Calculated properties

When ThCr2Si2-type HoFe2Si2 (space group I4/mmm) is calculated with PBEsol+DMFT, the linear specific heat coefficient γ is 14.840 mJ/(mol K²).
We ran PBEsol+DMFT on AlNi2P(010) surface (space group No. 14) (d_slab = 5.4 Å) and found that its linear specific heat coefficient γ is 5.292 mJ/(mol K²).
We ran PBEsol+DMFT on TiPt2In (space group P4/mmm) (on the lattice of ScPt2In) and found that its linear specific heat coefficient γ is 8.404 mJ/(mol K²).
We ran PBEsol+DMFT on Co2NiSi3P6 (space group C2) and found that its linear specific heat coefficient γ is 17.94 mJ/(mol K²).